Simulation summary

Q: What does HSE06+D3 give for ordered Al0.75Ga0.25Te0.5Se0.5 in #8?
A: The theoretical energy band gap is 1.66 eV.

Q: What does HSE06+D3(BJ) give for the point defect As(Se) (site 1 of 2) in PtSSe in #12 (substituted fraction x = 1/8)?
A: The theoretical highest occupied to lowest unoccupied eigenvalue gap is 0.000 eV.

Q: What does r²SCAN with HSE06 band edges give for the point defect Vac(Ba) in Ba6Sc2Al4O15 in #13 (4g (0.03, 0.25, 0.59)) (remark: further charges may be stable)?
A: The ZPL position for electron capture by a center of charge -1 is 4.08 eV, the relaxation energy for electron capture in charge state -1 is 1.44 eV, the average phonon energy for electron capture in charge state -1 is 56 meV, the lower limit of the Huang-Rhys parameter for electron capture at q = -1 is 25.9, the classical barrier height Eb for radiationless electron capture at defect charge -1 is 1.20 eV and the emission peak energy for radiative electron capture in charge state -1 is 2.64 eV.

Q: What does r²SCAN+rVV10 shifted to the HSE06 gap give for ordered W0.5Mo0.5Se2 in #35?
A: The refractive index n (λ → ∞) is 3.48, the clamped-ion dielectric permittivity ε(∞) is 12.1, the real part of the complex refractive index at 589 nm is 4.24, the optical birefringence (λ → ∞) is 0.734, the birefringence Δn at 589 nm is 1.430 and the photon energy hν at the 1 per micron onset of direct absorption is 1.90 eV.

Q: What does RPA+ on HSE06's orbitals give for migration of the Li interstitial in hexagonal La2O3 (q = +1) (remark: The lowest form's or the saddle's largest moves, in the smaller cell and then in HSE06, add up to over 0.8 Å, so HSE06's value is less sure; this method missed its lab check)?
A: The E_mig (within the (0 0 1) plane) is 0.47 eV.

Q: What does r²SCAN give for Zr7Ta8CrC16 in #2?
A: The magnetic moment per atom is 0.00 μ_B/atom.

Task: estimate the r²SCAN+rVV10 result for ordered CuInSe1.5S0.5 in #5.
Answer: modulus of rigidity (G) 24 GPa and E 64 GPa

Task: estimate the r²SCAN+rVV10 result for C12H8Br2N4Ni in #43.
Answer: saturation magnetization 0.071 T